- GeO$_{8}$Pb$_{3}$ (space group Immm): r2SCAN, Reuss's bound at 300 K bulk modulus in the Reuss approximation at T = 300 K from the r2SCAN meta-GGA 138.9 GPa
- Lu3Au3Sb4 (space group I-43d): r2SCAN, Reuss's bound at 300 K bulk modulus in the Reuss approximation at T = 300 K from the r2SCAN meta-GGA 85.5 GPa